Crystal  Symmetry  Theory  Result
Ge1 La1 Ni2 P1  P4/nmm, No. 129  r²SCAN  unit cell volume 160.3 Å³; number of formula units Z 2
ordered Sc$_{0.75}$Ga$_{0.25}$N  Pmmm, No. 47  r²SCAN  unit cell volume 88.11 Å³; number of atoms in the cell 8
ordered Ga$_{0.5}$Al$_{0.5}$Cl$_{2}$  Pnna, No. 52  r²SCAN  unit cell volume (24 atoms) 665.5 Å³
Ca1 F6 Pd1  Fm-3m, No. 225  GGA-PBEsol  unit cell volume 563.9 Å³; number of atoms in the cell 32
S1 Se3 Zn4  Pmmm, No. 47  r²SCAN  unit cell volume 145.1 Å³; number of formula units Z 1; volume per atom 18.14 Å³
B1 NaCl  -  r2SCAN+rVV10  unit cell volume (8 atoms) 172.6 Å³; volume per atom 21.57 Å³
Cs3 S2 Ta1 Te2  Fmm2, No. 42  r2SCAN+rVV10  unit cell volume 1353 Å³; number of formula units Z 4
As1 Cl1 O4 Sr2  P2$_{1}$/c, No. 14  r²SCAN  unit cell volume (32 atoms) 622.4 Å³